Calculated properties

Crystal  Space group  System  measured  Method  Remark  Result
orthorhombic GeS2  Fdd2  -  GeS2 (amorphous): optical gap = 3.07 eV (298 K, Tauc gap)  GW (G₀W₀@r2SCAN)  -  calculated direct band gap 4.21 eV; quasiparticle weight at the valence band maximum 0.76; quasiparticle weight at the conduction band minimum 0.79; calculated E_g^SOC 4.14 eV; calculated direct band gap with SOC 4.20 eV
CsH2SI  Pmma, No. 51  -  -  r2SCAN+rVV10  -  magnitude of e²qQ/h at the H site 0.129 MHz; max. NQR freq. (H) 0.101 MHz; EFG V_zz (S) -19.6 ×10²¹ V/m²; electric field gradient asymmetry η at the sulfur nucleus 0.68; magnitude of e²qQ/h at the S site 32.9 MHz; max. NQR freq. (S) 17.6 MHz
YbFe2Si2  I4/mmm, No. 139  -  -  r2SCAN  -  unscreened plasma energy of the conduction electrons 3.35 eV; minimum unscreened plasma energy over polarizations 3.11 eV; lowest-energy plasmon 17.44 eV; −Re(ε)/Im(ε) at a wavelength of 633 nm 0.11; solar-weighted absorptance of an optically thick sample 46 %; visible light transmittance of a 10 nm film 35 %
BiSbGeO5  Cm, No. 8  uniaxial strain ε = +2.4% along [001]  -  r2SCAN  -  lowest ω_opt(Γ) (< 0 if imaginary) 14.77 cm-1; ⟨ε_∞⟩ 4.685; static refractive index n(0) averaged over directions 2.164
Rb3KMn2Cl8  P-3m1  -  -  r2SCAN+U+rVV10  -  magnitude of e²qQ/h at the Mn site 29.5 MHz; max. NQR freq. (Mn) 8.85 MHz
melt-quenched amorphous Al2O3-doped HfO2 (9.3 mol% Al2O3)  -  -  -  r2SCAN+rVV10  a learned potential made the glass  constant-volume specific heat (harmonic approximation, 100 K) 0.118 kJ/(kg K); constant-volume specific heat (harmonic approximation, 150 K) 0.179 kJ/(kg K); constant-volume specific heat (harmonic approximation, 200 K) 0.228 kJ/(kg K); constant-volume specific heat (harmonic approximation, 250 K) 0.266 kJ/(kg K); constant-volume specific heat (harmonic approximation, 300 K) 0.294 kJ/(kg K); constant-volume specific heat (harmonic approximation, 400 K) 0.330 kJ/(kg K)
Mg5Ga3  Fmmm, No. 69  -  -  r2SCAN  -  electron occupation of the 4s subshell per gallium atom 1.6; Ga 4s-band center vs. E_F (occupied states) -5.99 eV; electron occupation of the 4p subshell per gallium atom 3.1; Ga 4p-band center vs. E_F (occupied states) -2.79 eV
Ti6AlAs2  P-62m  -  -  r2SCAN  -  electron occupation of the 3d subshell per titanium atom 3.0; Ti 3d-band center vs. E_F (occupied states) -1.42 eV; electron occupation of the 3p subshell per aluminum atom 2.6; Al 3p-band center vs. E_F (occupied states) -2.12 eV; electron occupation of the 4s subshell per arsenic atom 1.5; As 4s-band center vs. E_F (occupied states) -11.92 eV
Co4Ni  Immm  +2% biaxial strain in the (100) plane  -  vdW-DF-cx  -  total magnetic moment per atom 1.41 μ_B/atom
Ge3Si3C2  Pmm2, No. 25  at a pressure of 6 GPa  -  SevenNet-0 (machine-learned potential)  doubtful: it relaxed to a cell whose proportions differ from the given one's by over 8%  lowest ω_opt(Γ) (< 0 if imaginary) 80.89 cm-1
Sc3FeCo2  P4/mmm, No. 123  -  -  r2SCAN + spin-orbit coupling  -  orbital moment μ_L of Co for spins parallel to the c axis 0.040 Bohr magnetons; orbital contribution to the Co magnetic moment with spins oriented along the a axis 0.042 Bohr magnetons
Ta2NbC2  C2/c, No. 15  -  -  HSE06  -  calculated bandgap energy 0.00 eV